{"compound": "NaDy(SO4)2·H2O", "space_group": "P3121", "method": "DFT-r2SCAN", "powder SHG coefficient [pm/V]": 0.01, "largest second-harmonic generation d coefficient for all-parallel polarisations [pm/V]": 0.01, "Miller's delta [pm/V]": 0.002}
{"compound": "Sc4In2AlN7", "space_group": "C2/m", "system": "Ti substitutional on Sc (Ti_Sc) (site 2 of 2), site fraction 1/8", "method": "rev-vdW-DF2", "remark": "doubtful: it includes the strain energy of another functional's geometry", "substitution energy E_sub [eV]": 0.97}
{"compound": "Pm-3m AuZn(111) on R-3c Ga2O3(0001)", "method": "r²SCAN+rVV10", "remark": "this method failed a lab check: work of separation", "work of separation W_sep [J/m²]": 1.56}
{"compound": "BaMg2Ag3", "space_group": "Cmcm", "method": "DFT-r2SCAN", "main component V_zz of the EFG tensor at Ba [×10²¹ V/m²]": 4.39, "EFG asymmetry parameter η at the Ba site": 0.75, "magnitude of e²qQ/h at the Ba site [MHz]": 25.0, "highest pure quadrupole resonance frequency of barium [MHz]": 13.7, "main component V_zz of the EFG tensor at Mg [×10²¹ V/m²]": 0.54, "EFG asymmetry parameter η at the Mg site": 0.73}